Simulation summary

[r²SCAN+U] orthorhombic Cs2CrO4 (cesium chromate) (Pnma), neutral O-site vacancy, O-rich: E_f = 3.86 eV
[GGA-PBEsol] Ca2Pt3NiSi4 (P-4m2), neutral Pt vacancy (4-fold site), 30-atom cell, from the pure elements: E_f = 2.53 eV
[r²SCAN] orthorhombic Zn3AuSr4 (Pmm2), neutral Zn-site vacancy (site 3 of 3), 32-atom cell, from the pure elements: E_f = 0.69 eV
[GGA-PBEsol] orthorhombic Nb8Ge (Fmmm), neutral Ge-on-Nb antisite defect (next to 2 Ge and 12 Nb), 36-atom cell, Ge-rich: E_f = -1.00 eV